Within r2SCAN meta-GGA, GdPtSn (Pnma) is found to have a mean Bader charge (Gd) of 1.62 e, a mean Bader charge (Pt) of -1.69 e and a mean Bader charge (Sn) of 0.07 e. Within r2SCAN meta-GGA, CaPt₄Sn (F-43m) is found to have a mean Bader charge (Ca) of 1.43 e, a mean Bader charge (Pt) of -0.54 e and a mean Bader charge (Sn) of 0.75 e. Within r2SCAN meta-GGA, HfTi₄Al (Cmmm) is found to have a mean Bader charge (Ti) of 0.36 e and a mean Bader charge (Al) of -1.18 e. Within r2SCAN meta-GGA, NbPt₅Cu (P4/mmm) is found to have a mean Bader charge (Nb) of 1.78 e, a mean Bader charge (Pt) of -0.42 e and a mean Bader charge (Cu) of 0.32 e.